First-principles data

carbon subsulfide (Cmce) by optPBE-vdW → conventional cell volume 442.9 Å³, number of formula units Z 4, volume per atom 22.14 Å³
AlBS3 (Cc) by r2SCAN+rVV10 → volume of the unit cell (Z = 4) 354.8 Å³
Li47TcO23N (Pm) by DFT (r2SCAN) → unit cell volume (72 atoms) 575.3 Å³
LiZr2Ta2C3O2 (P2/m) by DFT (r2SCAN) → unit cell volume 233.2 Å³, number of atoms in the cell 20
Y2Co3RuGe4 (P-4m2) by PET-OMat-S (machine-learned potential) → conventional cell volume (Z = 1) 164.8 Å³
gallium trichloride (C2/m) by r2SCAN+D4 → conventional cell volume (16 atoms) 465.4 Å³, volume per atom 29.09 Å³
BaLaGa2Ge2 (P-3m1) by DFT (PBEsol) → unit cell volume 148.7 Å³, number of atoms in the cell 6, volume per atom 24.78 Å³
La3BiO6 (Cmc21) by DFT (r2SCAN) → volume of the conventional unit cell 688.0 Å³, number of atoms in the cell 40
WNi4Al (F-43m) by HSE03 (remark: doubtful) → volume of the unit cell 285.5 Å³, number of atoms in the cell 24
MgLaCuZn (F-43m) by DFT (PBEsol) → unit cell volume (Z = 4) 326.0 Å³
CdZn4S2Te3 (R3m) by rMS-RPBEl → unit cell volume (hexagonal axes) 798.7 Å³, number of formula units Z 3
Ag3Al (Pmmn) by DFT (PBEsol) → volume of the unit cell 129.4 Å³, number of atoms in the cell 8
C16H19I3N2 (C2/m) by r2SCAN+rVV10 → volume of the unit cell (160 atoms) 1843 Å³
TiPt2Al (P4/mmm) by DFT (r2SCAN) → volume of the unit cell (Z = 1) 59.05 Å³
Zn2TiO4 (Pbam) by DFT (r2SCAN) → volume of the unit cell (Z = 2) 149.5 Å³
Zn7S5Se2 (R3m) by PET-OMat-S+D3(BJ) (machine-learned potential) → volume of the conventional unit cell (hexagonal axes, 42 atoms) 854.3 Å³
Zr2N2O (I4/mmm) by SevenNet-0 (machine-learned potential) → unit-cell volume 182.8 Å³, number of atoms in the cell 10
(H3O)NO3 (Pna21) by r2SCAN+rVV10 → conventional cell volume (Z = 4) 276.8 Å³
Cs3Ge2Br3Cl4 (Imm2) by r2SCAN+rVV10 → volume of the conventional unit cell (24 atoms) 819.6 Å³
Y3NiIn5 (P-62m) by hybrid DFT (HSE06) → cell volume V 211.0 Å³, number of formula units Z 1
Nd2Pt3Ni4In16 (Cmmm) by DFT (PBE) → conventional cell volume 1088 Å³, number of formula units Z 2, volume per atom 21.77 Å³
CaNiF6 (R-3) by OFR2 → cell volume V (hexagonal axes, Z = 3) 296.5 Å³
CuAu-I-type GaAs0.5Sb0.5 by DFT (r2SCAN) → unit cell volume 103.0 Å³, number of atoms in the cell 4, volume per atom 25.75 Å³
CaSnSb2 (P4/mmm) by DFT (PBEsol) → volume of the conventional unit cell (4 atoms) 118.6 Å³, volume per atom 29.65 Å³